At the SevenNet-l3i5 (machine-learned potential) level, La$_3$AlO (Pm-3m, cubic) shows a volume of the conventional unit cell (Z = 1) of 127.8 Å³ and a volume per atom of 25.55 Å³.
According to r²SCAN+U, HfV2O6 (C2/m) has a volume of the conventional unit cell (18 atoms) of 245.0 Å³.
At the r²SCANh level, InMo$_3$Se$_3$ (P6$_3$/m, hexagonal) shows a volume of the conventional unit cell (14 atoms) of 318.6 Å³.
According to HSE03, Sc$_2$In$_3$AlN$_6$ (P3m1, trigonal) has a volume of the conventional unit cell (Z = 1) of 137.3 Å³.
At the MACE-MPA-0 (machine-learned potential) level, Ba$_2$SnSb$_2$ (Immm, orthorhombic) shows a volume of the conventional unit cell (Z = 2) of 362.2 Å³.
According to r²SCAN+U+rVV10, Tl$_2$Ni(H$_2$P$_2$O$_7$)$_2$·2H$_2$O (P-1, triclinic) has a volume of the conventional unit cell (31 atoms) of 349.7 Å³.
According to r²SCAN+rVV10, Tl3TeF (Pm-3m) has a volume of the conventional unit cell (Z = 1) of 143.4 Å³.
At the PBE level, LaAl$_2$ScO$_6$ (P3m1, trigonal) shows a volume of the conventional unit cell of 115.5 Å³ and a number of atoms in the cell of 10.
At the r2SCAN level, CaSn2Se3 (P-3m1) shows a volume of the conventional unit cell (Z = 1) of 164.1 Å³ and a volume per atom of 27.35 Å³.
At the r2SCAN level, Pb4Hf3O10 (I4/mmm) shows a volume of the conventional unit cell of 494.9 Å³ and a number of atoms in the cell of 34.
According to r2SCAN, stannite Ag$_2$ZnSnS$_4$ has a volume of the conventional unit cell of 366.6 Å³, a number of atoms in the cell of 16 and a volume per atom of 22.91 Å³.
According to N12, BaCaCu$_2$Si$_2$ (P-3m1, trigonal) (remark: doubtful: it relaxed to a cell whose proportions differ from the given one's by over 8%) has a volume of the conventional unit cell of 126.7 Å³, a number of atoms in the cell of 6 and a volume per atom of 21.11 Å³.
According to vdW-DF-C09, Cd4S3Se (I4/mmm) has a volume of the conventional unit cell of 326.3 Å³ and a number of formula units Z of 2.
At the BEEF-vdW level, SnSi$_6$C (Cm, monoclinic) shows a volume of the conventional unit cell of 301.3 Å³ and a number of formula units Z of 2.
At the HISS level, BaCu$_2$Ga (C2/m, monoclinic) shows a volume of the conventional unit cell of 184.4 Å³ and a number of formula units Z of 2.
According to r2SCAN, Lu$_5$Si$_3$O (I4/mcm, tetragonal) has a volume of the conventional unit cell (36 atoms) of 731.5 Å³.
According to r2SCAN, InAl$_6$P$_7$ (R3m, rhombohedral) has a volume of the conventional unit cell (hexagonal axes) of 889.4 Å³ and a number of atoms in the cell of 42.
At the PBEsol level, CdSnS$_2$ (P4/mmm, tetragonal) shows a volume of the conventional unit cell of 85.80 Å³ and a number of formula units Z of 1.
According to PET-OMat-S (machine-learned potential), AgInTe$_2$ (P-4m2, tetragonal) has a volume of the conventional unit cell (Z = 1) of 140.1 Å³ and a volume per atom of 35.04 Å³.
At the PBEsol level, Hf$_5$Zn$_2$Ga (I4/mmm, tetragonal) (remark: doubtful: it relaxed to a cell whose proportions differ from the given one's by over 8%) shows a volume of the conventional unit cell of 293.3 Å³ and a number of atoms in the cell of 16.
According to HSE06, TlAlS$_2$ (I-4m2, tetragonal) has a volume of the conventional unit cell (8 atoms) of 185.8 Å³.
According to PBEsol, LuAu$_2$ (I4/mmm, tetragonal) has a volume of the conventional unit cell of 115.7 Å³, a number of formula units Z of 2 and a volume per atom of 19.28 Å³.
According to SevenNet-0 (machine-learned potential), W$_3$Mo (Pmm2, orthorhombic) has a volume of the conventional unit cell of 130.9 Å³ and a number of formula units Z of 2.
At the r²SCAN+U level, KFe$_3$Mo$_2$O$_{11}$ (P321, trigonal) shows a volume of the conventional unit cell (Z = 1) of 253.8 Å³.